[DFT-r2SCAN] La4RhGa (C2/c): energy above hull = 47 meV/atom, cohesive energy = 4.52 eV/atom, states at Fermi level = 0.78 per eV per atom, unenhanced Sommerfeld coefficient = 10.98 mJ/(mol K²), density = 6.81 g/cm³
[DFT-r2SCAN] RbAu(SeO₄)₂ (No. 12): vibrational entropy (50 K) = 46 J/(mol K), vibrational entropy (100 K) = 109 J/(mol K), vibrational entropy (200 K) = 215 J/(mol K), vibrational entropy (298 K) = 296 J/(mol K), vibrational entropy (600 K) = 472 J/(mol K), vibrational entropy (1000 K) = 616 J/(mol K)
[PBEsol+DMFT] Co₄Al₃Ge (No. 47), -3% [001] uniaxial strain: electronic heat capacity coefficient γ = 13.832 mJ/(mol K²)
[DFT-r2SCAN] Ba₅Sr₄ (No. 139): energy above hull = 25 meV/atom, cohesive energy = 1.92 eV/atom, states at Fermi level = 1.01 per eV per atom, unenhanced Sommerfeld coefficient = 21.51 mJ/(mol K²), density = 3.06 g/cm³
[DFT-r2SCAN] CaAuCdIn (No. 36): energy above hull = 0.0 meV/atom, cohesive energy = 2.83 eV/atom, states at Fermi level = 0.39 per eV per atom, unenhanced Sommerfeld coefficient = 3.64 mJ/(mol K²), density = 8.24 g/cm³, formation energy with spin-orbit coupling = -0.604 eV/atom
[r2SCAN, harmonic, at constant volume] V₈O (No. 136): harmonic heat capacity at 298 K by r2SCAN = 194.4 J/(mol K)
[DFT-r2SCAN] BaSr₃Ag₄ (No. 6): energy above hull = 4 meV/atom, cohesive energy = 2.64 eV/atom, states at Fermi level = 0.56 per eV per atom, unenhanced Sommerfeld coefficient = 10.64 mJ/(mol K²), density = 5.27 g/cm³
[PBEsol+DMFT] Mn₆N (No. 162): electronic heat capacity coefficient γ = 29.127 mJ/(mol K²)
[PBEsol+DMFT] YCoSi2 (Cmcm): electronic heat capacity coefficient γ = 4.408 mJ/(mol K²)
[DFT-r2SCAN] NbWMo₂ (No. 123): energy above hull = 9 meV/atom, cohesive energy = 6.51 eV/atom, states at Fermi level = 0.42 per eV per atom, unenhanced Sommerfeld coefficient = 3.92 mJ/(mol K²), density = 12.02 g/cm³, formation energy with spin-orbit coupling = -0.093 eV/atom
[DFT-r2SCAN] MgCo₂Sn₄ (No. 166): energy above hull = 72 meV/atom, cohesive energy = 3.44 eV/atom, states at Fermi level = 0.49 per eV per atom, unenhanced Sommerfeld coefficient = 8.12 mJ/(mol K²), density = 7.25 g/cm³, formation energy with spin-orbit coupling = 0.017 eV/atom
[DFT-PBEsol] aluminum phosphide (AlP) (No. 136): lowest optical phonon at the zone centre (negative if imaginary) = 42.23 cm⁻¹, mean linear thermal expansion coefficient at 300 K = 2.157 10⁻⁶/K, heat capacity at constant pressure at 300 K = 41.56 J/(mol K), entropy at 298.15 K = 43.90 J/(mol K); vs observed: AlP (F-43m): heat capacity 42.04 J/(mol K) (298.15 K); AlP (zinc blende, F-43m): linear thermal expansion coefficient 4.5 10⁻⁶/K; AlP (zincblende, F-43m): standard entropy 47.3 J/(mol K) (298.15 K)
[r2SCAN+rVV10] AuRhTe4 (P2/m): energy above hull = 0.0 meV/atom, cohesive energy = 3.57 eV/atom, states at Fermi level = 0.22 per eV per atom, unenhanced Sommerfeld coefficient = 3.18 mJ/(mol K²), density = 8.52 g/cm³, formation energy with spin-orbit coupling = -0.294 eV/atom
[a learned potential, harmonic, on a structure that the potential relaxed and DFT didn't] Ca₂PN₃ (No. 64): ratio of the lowest phonon gap's upper edge to its lower (1 if there is no gap) by a learned potential = 1.24, zero-point energy by a learned potential = 83.7 meV per atom, vibrational entropy at 298 K by a learned potential = 93.0 J/(mol K)
[DFT-r2SCAN] La₂Pd₄AuSi₃ (No. 115): energy above hull = 71 meV/atom, cohesive energy = 5.01 eV/atom, states at Fermi level = 0.55 per eV per atom, unenhanced Sommerfeld coefficient = 13.0 mJ/(mol K²), density = 8.57 g/cm³, formation energy with spin-orbit coupling = -0.847 eV/atom
[DFT-r2SCAN] RuSbS (No. 14): vibrational entropy (50 K) = 4.2 J/(mol K), vibrational entropy (100 K) = 19.8 J/(mol K), vibrational entropy (200 K) = 53.1 J/(mol K), vibrational entropy (298 K) = 78.3 J/(mol K), vibrational entropy (600 K) = 127.5 J/(mol K), vibrational entropy (1000 K) = 165.0 J/(mol K)